DFT results

Within PET-OMAD-S (machine-learned potential), rhombohedral LiYS$_{2}$ (lithium yttrium sulfide) (R$\bar{3}$m, No. 166) is found to have a cell volume V (hexagonal axes, 12 atoms) of 235.1 Å³. Within r²SCAN+rVV10, hexagonal NbSTe (P$\bar{6}$m2, No. 187) is found to have a conventional cell volume (Z = 2) of 139.3 Å³. Within r²SCAN+rVV10, orthorhombic Ti$_{6}$TeSe$_{3}$ (Amm2, No. 38) is found to have a unit cell volume of 391.7 Å³, a number of formula units Z of 2 and a volume per atom of 19.58 Å³. Within PBE+D3, Na2In2GeSe6 (Cc) is found to have a unit cell volume (Z = 4) of 1233 Å³ and a volume per atom of 28.02 Å³. tetragonal Ti$_{2}$Ag intermetallic (I4/mmm, No. 139) was studied in PET-OMAD-S (machine-learned potential), where its unit cell volume (Z = 2) equals 99.15 Å³ and its volume per atom equals 16.53 Å³. Within r²SCAN+rVV10, monoclinic Cs$_{2}$Rb$_{3}$TlCl$_{6}$ (cesium rubidium thallium chloride) (C2/m, No. 12) is found to have a volume of the conventional unit cell (Z = 2) of 878.9 Å³ and a volume per atom of 36.62 Å³. Within DFT (PBEsol), In3GaS4 (Pm) is found to have a unit cell volume of 177.9 Å³ and a number of formula units Z of 1. Within DFT (PBE), Sn3GeO8 (Pmm2) is found to have a volume of the conventional unit cell (24 atoms) of 286.0 Å³. Within DFT (r2SCAN), CdGaBO4 (I-4) is found to have a unit cell volume (14 atoms) of 160.6 Å³ and a volume per atom of 11.47 Å³. HgMg3Se2Te2 (R3m) was studied in MACE-MPA-0 (machine-learned potential), where its unit-cell volume (hexagonal axes) equals 756.3 Å³, its number of formula units Z equals 3 and its volume per atom equals 31.51 Å³. orthorhombic Sr$_{4}$Rh$_{3}$P (strontium rhodium phosphide) (Pmm2, No. 25) was studied in rMS-RPBEl, where its volume of the unit cell (8 atoms) equals 223.7 Å³. triclinic Ni$_{2}$V$_{4}$O$_{9}$ (nickel vanadium oxide) (P1, No. 1) was studied in r²SCAN+U, where its cell volume V (Z = 2) equals 297.9 Å³. Within r²SCAN+rVV10, Sc2ZrAs2Se2 (P63/mmc) is found to have a cell volume V of 337.4 Å³ and a number of formula units Z of 2. tetragonal CoPtCu$_{2}$Al$_{4}$ intermetallic (P4mm, No. 99) was studied in SevenNet-0 (machine-learned potential), where its unit cell volume (8 atoms) equals 106.2 Å³ and its volume per atom equals 13.27 Å³. Within DFT (r2SCAN), orthorhombic Na$_{3}$HgF$_{5}$ (sodium mercury fluoride) (Cmmm, No. 65) is found to have a volume of the unit cell (36 atoms) of 501.1 Å³. orthorhombic FeRhAs (iron rhodium arsenide) (Pnma, No. 62) was studied in DFT (PBE), where its volume of the unit cell equals 170.0 Å³ and its number of atoms in the cell equals 12.